First-principles data

HfPtAu(110) surface (P4/nmm) | r²SCAN | work function Φ: 4.58 eV
Y4NiSb (P21/m) | r²SCAN | net spin magnetic moment including spin–orbit interaction: 0.79 μB per formula unit
MgHg2S3 (Cmc21) | r2SCAN+rVV10 | conduction-band effective mass: 0.16 m₀
Ni8RhIr2 (C2/m) | r²SCAN | density of states at the Fermi energy including spin-orbit interaction: 1.09 per eV per atom | cohesive energy Ec including the spin-orbit interaction: 4.95 eV atom⁻¹
V4ZnC3 (P63/mmc) | r²SCAN | unscreened Drude plasma energy: 1.83 eV | smallest principal Drude plasma energy ħω_p: 1.29 eV | lowest-energy plasmon: 12.94 eV | −Re(ε)/Im(ε) at a wavelength of 633 nm: 0.10 | absorptance averaged over the solar spectrum in the opaque limit: 41 % | fraction of daylight transmitted by a 10-nm-thick film: 20 %
Be2Cd2HgTe5 (R3m) | r²SCAN (remark: doubtful) | average κL at 300 K: 1.156 W m⁻¹ K⁻¹ | in-plane (⊥ c) lattice thermal conductivity at 300 K: 1.492 W m⁻¹ K⁻¹ | κph ∥ c at 300 K: 0.484 W m⁻¹ K⁻¹ | κl,avg (300 K, no isotope scattering): 1.170 W m⁻¹ K⁻¹
CsErO2 (I-42d) | r²SCAN | V/N: 23.1 A^3/atom
CGe2Si5 (I-42m), +1.5% shear strain between [110] and [001] | HSE | theoretical bandgap energy: 0.71 eV
CaPd8 (I4/mmm) | r²SCAN | electronic DOS at the Fermi energy: 1.25 per eV per atom
La2Sc2Si2O (I4/mmm) | r²SCAN | ΔHf: -1.56 eV atom⁻¹
Ir(111)–1L BiOCl interface | r2SCAN+rVV10 | energy per unit area to separate the interface into unrelaxed slabs: 0.439 J/m^2 | interface distance d: 2.94 Å | work function Φ of the contact: 5.62 eV | ΔE_vac on adding the sheet: -0.723 eV
Ba6Sc2W3O18 (R-3m), p-type conduction | HSE06+SOC | largest ratio of power factor to scattering time at 300 K: 24 ×10¹⁰ W/(m K² s) | largest ratio of power factor to scattering time at 600 K: 36 ×10¹⁰ W/(m K² s) | largest ratio of power factor to scattering time at 900 K: 40 ×10¹⁰ W/(m K² s)
Ba2AlBiAs (P21/m) | r2SCAN+rVV10 | V/N: 36.2 A^3/atom
YCo3C (Pm-3m) | r2SCAN+SOC | orbital moment per Y atom (M ∥ a): -0.006 μ_B | orbital moment per Co atom (M ∥ a): 0.035 μ_B
double perovskite Sr2CuTeO6 | GW (G₀W₀@r2SCAN) | Z_VBM: 0.68 | spectral weight of the quasiparticle peak at the CBM: 0.66
PtAlIn (P4/nmm), +2.25% uniaxial strain along [100], other dimensions held | LDA | theoretical bandgap energy: 0.00 eV
Mg2ScNbO6 (R3), p-type conduction | r2SCAN+SOC | largest ratio of power factor to scattering time at 300 K: 20 ×10¹⁰ W/(m K² s) | largest ratio of power factor to scattering time at 600 K: 27 ×10¹⁰ W/(m K² s) | largest ratio of power factor to scattering time at 900 K: 27 ×10¹⁰ W/(m K² s)
A15 Cr3Pt (Pm-3n), at 1.5 GPa | PET-MAD-S 1.6 (machine-learned potential) | lowest ω_opt(Γ) (< 0 if imaginary): 36.09 cm^-1
YbB2O4 (Pbcn), at 300 K | r²SCAN | cubic anharmonicity of the forces at classical thermal amplitudes as a percentage of the harmonic term: 14 | percentage contribution of tunneling to thermal conductivity: 6
Li4Sm3Ge4 (Immm) | r²SCAN (remark: without LO-TO splitting) | top zone-centre optical mode: 458 cm^-1
Pt2ZnPb2 (P-3m1) | GGA-PBEsol | V/N: 21.4 A^3/atom
CaCuSb (P63/mmc), Te on Sb's site, in the growth that favours it most | r2SCAN with HSE06 band edges | E_form at the VBM (q = +1): 1.51 eV | E_form at the VBM (q = 0): 1.79 eV
NdIrSi3 (I4mm) | r²SCAN | V/N: 17.7 A^3/atom
AgCuZnF6 (P-31c) | r²SCAN (remark: without LO-TO splitting) | top zone-centre optical mode: 459 cm^-1
calcium ferrite-type CaAl2O4 (Pnma), interstitial Ca | r2SCAN, against HSE06's band edges | depth of the donor charge transition level from the CBM: 0.99 eV | deepest defect energy level (above the VBM or below the CBM, whichever is closer): 1.72 eV
orthorhombic MgSiN2 (Pna21), Li on the Mg site | DD-RSH-CAM (remark: further charges may be stable) | (-/0) charge transition level above the VBM: 1.47 eV | (-/0) charge transition level below the CBM: 4.98 eV
TiNi4Al5 (P4/mmm), -2% biaxial strain in the (001) plane | TM | electronic DOS in a window of about ±0.2 eV centered on the Fermi energy: 0.513 states/eV per atom
Zr3In2N2 (P-3m1) | r²SCAN | ΔHf: -1.23 eV atom⁻¹
CaSnO3 (R-3) | r²SCAN | elastic constant C11: 254 GPa | elastic constant C12: 128 GPa | elastic constant C13: 81.3 GPa | elastic constant C33: 184 GPa | elastic constant C44: 60.4 GPa | elastic constant C14: 6.3 GPa
MnNb2O6 (Pbcn), double counting: following, bands: r2scan, kelvin: 600 | r2SCAN+DMFT at 600 K with no U on the anions | magnetic-ion PDOS normalized to the total DOS at the poorer DMFT gap edge (0 when the gap is absent or determined by a wide band): 2 %
LuCu4Ga (Cmmm) | r2SCAN+SOC | V/N: 14.5 A^3/atom
Ba3MgZn3 (Cmcm) | r²SCAN | net magnetization: 0.018 T | spin polarization ratio at the Fermi level: 2 %